{"compound": "CdGeO3", "space_group": "C2/c", "method": "DFT-HSE06", "magnetic moment per formula unit [μB]": 0.00}
{"compound": "CoSrGe2O6", "space_group": "C2/c", "method": "r²SCAN+U", "net moment [μB/formula unit]": 0.00}
{"compound": "Rh3Ca2Si", "space_group": "P63/mmc", "method": "DFT-r2SCAN", "net magnetic moment [μB/formula unit]": 0.00}
{"compound": "TcClF3", "space_group": "I4mm", "method": "r²SCAN+rVV10", "net moment per formula unit [μB]": 0.00}
{"compound": "MgCuKS2", "space_group": "I-4m2", "method": "DFT-r2SCAN", "magnetic moment [μB/formula unit]": 0.00}
{"compound": "Te7S", "space_group": "P3221", "method": "r²SCAN+rVV10", "net moment [μB per formula unit]": 0.00}
{"compound": "hexagonal EuCl3", "method": "DFT-r2SCAN", "magnetic moment [μB per formula unit]": 6.0}
{"compound": "Tm2O2Se", "space_group": "P-3m1", "method": "LDA (VWN)", "remark": "other calculations of this phase find no net moment", "magnetic moment [μB/formula unit]": 3.79}
{"compound": "InRbO", "space_group": "C2/m", "method": "r²SCAN+rVV10", "magnetic moment [μB/formula unit]": 0.00}
{"compound": "Cd8AuPd2", "space_group": "Immm", "method": "DFT-r2SCAN", "magnetic moment [μB/formula unit]": 0.00}
{"compound": "AlPO4", "space_group": "C2/m", "method": "DFT-r2SCAN", "total magnetic moment [μB per formula unit]": 0.00}
{"compound": "AlMn2VO6", "space_group": "R3", "method": "DFT-PBE", "remark": "not the ground state", "total spin moment [μB per formula unit]": 10.0}